1. tetragonal Hf2 Nb1 O8 Y1 (I4̄m2): hybrid DFT (HSE06) unit cell volume 321.5 Å³, number of formula units Z 2
2. tetragonal CdAs₂ (cadmium diarsenide) (I4₁22): optPBE-vdW unit cell volume (12 atoms) 320.0 Å³, volume per atom 26.67 Å³
3. FeB-type YPt: BEEF-vdW unit cell volume (8 atoms) 181.0 Å³
4. cubic Ca1 Li1 Mn6 O8 (Fm3̄m): DFT (r2SCAN) unit cell volume 678.4 Å³, number of formula units Z 4
5. monoclinic Co6 Nb3 Pt1 W3 (Cm): PET-OMat-S (machine-learned potential) unit cell volume (26 atoms) 357.3 Å³, volume per atom 13.74 Å³
6. tetragonal Cd2 Si1 Sn1 Sr1 (I4mm): PET-OMAD-S (machine-learned potential) unit cell volume (Z = 2) 244.5 Å³
7. cubic Ba1 H6 Os1 Sr1 (F4̄3m): DFT (PBEsol) unit cell volume 469.7 Å³, number of formula units Z 4
8. cubic Ni1 Sc2 Se4 (Fd3̄m): PET-OMat-S (machine-learned potential) (remark: not the ground state) unit cell volume (Z = 8) 1302 Å³
9. GaAlSe3 (Cmc21): rev-vdW-DF2 unit cell volume 472.7 Å³, number of formula units Z 4
10. orthorhombic O1 Pb1 Se2 Sr1 (Pnma): MACE-MPA-0 (machine-learned potential) unit cell volume (Z = 4) 512.3 Å³
11. monoclinic Ag1 Ni4 Sb1 (C2/m): r2SCAN+rVV10 unit cell volume 154.2 Å³, number of formula units Z 2, volume per atom 12.85 Å³
12. rhombohedral Ga1 Ni1 O3 (R3̄): PET-OMat-S (machine-learned potential) unit cell volume (hexagonal axes, Z = 6) 295.5 Å³
13. tetragonal C4 Hf1 V1 W2 (P4/mmm): TM unit cell volume (Z = 1) 83.45 Å³, volume per atom 10.43 Å³
14. triclinic K₂CoCr₄O₁₄·2H₂O (P1̄): r2SCAN+U unit cell volume 361.5 Å³, number of atoms in the cell 27
15. tetragonal As2 Li2 Si1 (I4̄2d): r2SCAN+rVV10 unit cell volume (20 atoms) 389.4 Å³
16. HgPb4SSe4 (R3m): DFT (PBEsol) unit cell volume (hexagonal axes, 30 atoms) 1045 Å³
17. ZrBe (C2/m): PET-OMAD-S (machine-learned potential) unit cell volume (12 atoms) 189.3 Å³, volume per atom 15.77 Å³
18. monoclinic Pt1 Se1 Tl1 (C2/m): DFT (PBEsol) unit cell volume 293.1 Å³, number of atoms in the cell 12
19. trigonal Al2 Ga1 N2 P1 (P3m1): DFT (PBEsol) unit cell volume (Z = 1) 81.68 Å³, volume per atom 13.61 Å³
20. triclinic ordered MgHf₀.₅Ti₀.₅P₂ (P1̄): DFT (r2SCAN) unit cell volume 143.4 Å³, number of atoms in the cell 8, volume per atom 17.92 Å³
21. orthorhombic Al4 Cd1 S1 Sb4 (Imm2): DFT (r2SCAN) unit cell volume (Z = 2) 568.2 Å³
22. orthorhombic As2 Cs2 Cu1 O7 (Imm2): DFT (r2SCAN) unit cell volume 581.0 Å³, number of atoms in the cell 24, volume per atom 24.21 Å³
23. LiCdRe3N6 (R3): DFT (r2SCAN) unit cell volume (hexagonal axes, Z = 3) 364.3 Å³
24. cubic Ca6 N1 Zn2 (Fm3̄m): DFT (r2SCAN) unit cell volume 981.0 Å³, number of formula units Z 4
25. orthorhombic Ba3 Cs2 O14 P4 (P2₁2₁2₁): r2SCANh unit cell volume (Z = 4) 1627 Å³
26. tetragonal As1 Cl1 Zn2 (P4₁2₁2): r2SCAN+rVV10 unit cell volume 398.6 Å³, number of atoms in the cell 16
27. tetragonal Al1 Cu2 Y3 (P4/mmm): SevenNet-l3i5 (machine-learned potential) unit cell volume (6 atoms) 131.4 Å³, volume per atom 21.90 Å³
28. monoclinic Pd2 Pt1 Zn6 (C2/m): SevenNet-l3i5 (machine-learned potential) unit cell volume 263.4 Å³, number of formula units Z 2
29. cubic Al1 Mg2 Pt1 (F4̄3m): DFT (PBEsol) unit cell volume 256.0 Å³, number of formula units Z 4
30. monoclinic ordered FeAsSb₀.₅P₀.₅ (C2/m): DFT (r2SCAN) unit cell volume 372.8 Å³, number of atoms in the cell 24
31. orthorhombic SmFeO₃ (samarium ferrite) (Pnma): DFT (r2SCAN) unit cell volume (20 atoms) 233.8 Å³, volume per atom 11.69 Å³
32. ilmenite-type cadmium titanium oxide: DFT (LDA) unit cell volume (hexagonal axes, Z = 6) 340.2 Å³